formula & symmetry & system & theory & modulus of rigidity (G) [GPa] & Young's modulus E [GPa] & measured \\
\hline
A15 vanadium-gallium & Pm-3n & - & PBE & 20 & 59 & - \\
Ta2V3B4P3 & P-6m2 & - & r2SCAN & 183 & 438 & - \\
Ta2V6Zr & P-3m1 & - & PBE & 31 & 89 & - \\
Be2CuNaO4 & C2/m & - & r²SCAN+rVV10 & 47 & 119 & - \\
δ-AuSn & - & - & r²SCAN+rVV10 & 24 & 67 & Young's modulus 87 GPa (δ, bulk specimen, nanoindentation) \\
EuO2Rb & R-3m & - & r2SCAN & 43 & 109 & - \\
AsTc & Pnma & - & r2SCAN & 85 & 224 & - \\
B12Ca3Ge4 & P2/m & - & PBE & 55 & 139 & - \\
EuH4Tc5 & Cmmm & - & r2SCAN & 58 & 157 & - \\
ScHfCo6B4 & P6/mmm & - & r2SCAN & 149 & 371 & - \\
As3CaCo4 & P4/mmm & - & r2SCAN & 54 & 139 & - \\
Mo3Rb2S6W3 & P-6 & - & r²SCAN+rVV10 & 24 & 60 & - \\
Ir2La2P3Pt2 & I-4m2 & - & r2SCAN & 77 & 199 & - \\
LuRu2Si2 & I4/mmm & - & r2SCAN & 84.2 & 217 & - \\
KN4NaV2 & I-4 & - & r²SCAN+rVV10 & 31 & 80 & - \\
Li4MoO5 & I4/m & - & r2SCAN & 79.4 & 187 & - \\
GdMg6Sc & Fm-3m & - & r2SCAN & 23.5 & 59.4 & - \\
potassium aurate (KAuO2) & Pmmm & - & r²SCAN+rVV10 & 28 & 73 & - \\
NiP2W & P63/mmc & - & r2SCAN & 121.6 & 304 & - \\
AlF6Mo & R-3 & - & r2SCAN & 36 & 78 & - \\
CuInLa2S2Se3 & Cmc21 & - & r²SCAN+rVV10 & 34.6 & 90.5 & - \\
Ra2CdBi2 & Ibam & - & r²SCAN+rVV10 & 14 & 37 & - \\
Ga4IrLiRh & P4/mmm & - & r2SCAN & 37.4 & 103 & - \\
Au5Pd4Sn3 & P4/mmm & NSP calculation & r2SCAN & 20 & 58 & - \\